First-principles data

According to r²SCAN, Ag<sub>4</sub>In (I4/m) has a reflectance (450 nm) of 67 %, a reflectance (550 nm) of 70 %, a reflectance (633 nm) of 80 % and a reflectance (650 nm) of 83 %.
At the r²SCAN level, Ca<sub>5</sub>Au<sub>4</sub>Ge (P4/mmm) shows a reflectance (450 nm) of 44 %, a reflectance (550 nm) of 47 %, a reflectance (633 nm) of 76 % and a reflectance (650 nm) of 78 %.
According to r²SCAN, La3Ag4Sn2 (C2/m) has a reflectance (450 nm) of 42 %, a reflectance (550 nm) of 52 %, a reflectance (633 nm) of 53 % and a reflectance (650 nm) of 53 %.
According to r²SCAN, CaAg<sub>7</sub>Al<sub>5</sub> (Imm2) has a reflectance (450 nm) of 67 %, a reflectance (550 nm) of 67 %, a reflectance (633 nm) of 67 % and a reflectance (650 nm) of 67 %.
At the r2SCAN+rVV10 level, Hf2BCl2 (R-3m) shows a reflectance (450 nm) of 18 %, a reflectance (550 nm) of 32 %, a reflectance (633 nm) of 36 % and a reflectance (650 nm) of 35 %.
According to r²SCAN, Sc<sub>3</sub>Pd<sub>4</sub>In<sub>2</sub> (P-3m1) has a reflectance (450 nm) of 37 %, a reflectance (550 nm) of 38 %, a reflectance (633 nm) of 50 % and a reflectance (650 nm) of 51 %.
According to r²SCAN, Sr2Rh4CuSn3 (P-4m2) has a reflectance (450 nm) of 51 %, a reflectance (550 nm) of 53 %, a reflectance (633 nm) of 55 % and a reflectance (650 nm) of 55 %.
According to r2SCAN+rVV10, 1T-niobium disulphide has a reflectance (450 nm) of 21 %, a reflectance (550 nm) of 36 %, a reflectance (633 nm) of 44 % and a reflectance (650 nm) of 45 %.
At the r²SCAN level, SrPdAl<sub>11</sub> (C2/m) shows a reflectance (450 nm) of 78 %, a reflectance (550 nm) of 77 %, a reflectance (633 nm) of 77 % and a reflectance (650 nm) of 78 %.
According to r2SCAN+rVV10, La<sub>3</sub>SbTe<sub>2</sub> (Immm) has a reflectance (450 nm) of 29 %, a reflectance (550 nm) of 24 %, a reflectance (633 nm) of 24 % and a reflectance (650 nm) of 22 %.
According to r²SCAN, CaRu<sub>2</sub>Zn<sub>2</sub>C (P4/mmm) has a reflectance (450 nm) of 48 %, a reflectance (550 nm) of 45 %, a reflectance (633 nm) of 43 % and a reflectance (650 nm) of 41 %.
At the r²SCAN level, Sc4Co2NiGa (R-3m) shows a reflectance (450 nm) of 42 %, a reflectance (550 nm) of 46 %, a reflectance (633 nm) of 45 % and a reflectance (650 nm) of 44 %.